Computed values

compound & space group & functional & result \\
\hline
triclinic Sr17Ge6N14 & No. 2 & r2SCAN shifted to the HSE06 gap & refractive index at 589 nm (at 42° from a) 2.35; refractive index at 589 nm (at 42° from b) 2.56; refractive index at 589 nm (at 46° from c) 3.08 \\
tetradymite-type Bi2Te2Se & No. 166 & r2SCAN+rVV10 shifted to the HSE06 gap & refractive index at 589 nm (across c) 6.99; refractive index at 589 nm (along c) 5.86 \\